Computed values

Within r2SCAN, CmFeC2 (space group Amm2) is found to have a formation energy of -0.15 eV/atom.

Y6RhSe5 (space group C2/m) was studied in r2SCAN, where its formation energy equals -1.85 eV/atom.

Within r2SCAN, trigonal cobalt aluminum germanide (Co$_{2}$Al$_{2}$Ge) (space group P$\bar{3}$m1, No. 164) is found to have a formation energy of -0.31 eV/atom.

Within r2SCAN, cubic yttrium bismuth oxide (YBi$_{12}$O$_{20}$) (space group I23, No. 197) is found to have a formation energy of -1.41 eV/atom.

tetragonal barium copper selenide (BaCu$_{4}$Se$_{4}$) (space group I4/m, No. 87) was studied in r2SCAN, where its formation energy equals -0.59 eV/atom.

Within r²SCAN+rVV10, triclinic C$_{8}$H$_{10}$N$_{4}$O$_{4}$ (space group P$\bar{1}$, No. 2) is found to have a formation energy of -0.34 eV/atom.

orthorhombic silver chromium uranium sulfide (AgCrUS$_{4}$) (space group Imma, No. 74) was studied in r2SCAN, where its formation energy equals -1.18 eV/atom.

Within PET-OMat-S (machine-learned potential), trigonal barium yttrium copper germanide (BaYCu$_{2}$Ge$_{2}$) (space group P$\bar{3}$m1, No. 164) is found to have a formation energy of -0.55 eV/atom.

Within PBEsol, tetragonal LuSi$_{2}$TaO$_{8}$ (space group I$\bar{4}$, No. 82) is found to have a formation energy of -3.00 eV/atom.

Within r2SCAN, monoclinic hafnium tantalum nitride (Hf$_{3}$TaN$_{2}$) (space group P2$_{1}$/m, No. 11) is found to have a formation energy of -1.27 eV/atom.

Within rev-vdW-DF2, monoclinic PdGeS$_{4}$ (space group P2/m, No. 10) is found to have a formation energy of -0.37 eV/atom.

orthorhombic palladium platinum silicide (PdPtSi) (space group Pnma, No. 62) was studied in r2SCAN, where its formation energy equals -0.75 eV/atom.

cubic strontium cobalt zirconium oxide (Sr$_{2}$CoZrO$_{6}$) (space group Fm$\bar{3}$m, No. 225) was studied in r²SCAN+U, where its formation energy equals -2.78 eV/atom.

CaC2-type CeC$_{2}$ was studied in r2SCAN, where its formation energy equals -0.31 eV/atom. Experimentally, it has a formation enthalpy of -97.069 kJ/mol, or -0.33535 eV/atom (298 K).

Within r2SCAN, Pd3Cu2In2 (space group C2/m) is found to have a formation energy of -0.35 eV/atom.

Within r2SCAN, trigonal zirconium iron phosphide (ZrFe$_{2}$P$_{2}$) (space group P$\bar{3}$m1, No. 164) is found to have a formation energy of -0.78 eV/atom.

tetragonal scandium cobalt antimonide (Sc$_{5}$Co$_{2}$Sb) (space group I4/mcm, No. 140) was studied in r2SCAN, where its formation energy equals -0.42 eV/atom.

Within rev-vdW-DF2, trigonal lanthanum lithium indium oxide (LaLi$_{2}$InO$_{4}$) (space group P$\bar{3}$m1, No. 164) is found to have a formation energy of -2.27 eV/atom.

Within r²SCAN+D3(BJ), orthorhombic BTeF (space group Amm2, No. 38) is found to have a formation energy of -1.03 eV/atom.

Within r2SCAN, rhombohedral ordered HgTe$_{0.8}$S$_{0.2}$ (space group R3m, No. 160) is found to have a formation energy of -0.18 eV/atom.

Within r²SCAN+rVV10, orthorhombic barium yttrium selenide (BaY$_{2}$Se$_{4}$) (space group Pnma, No. 62) is found to have a formation energy of -2.32 eV/atom.

CuNi4S8 (space group F-43m) was studied in r2SCAN, where its formation energy equals -0.38 eV/atom.

Within PBEsol, monoclinic GeHfO$_{3}$ (space group P2$_{1}$/m, No. 11) is found to have a formation energy of -2.56 eV/atom.

Within rev-vdW-DF2, monoclinic mercury nitride (HgN$_{2}$) (space group C2/m, No. 12) is found to have a formation energy of 0.03 eV/atom.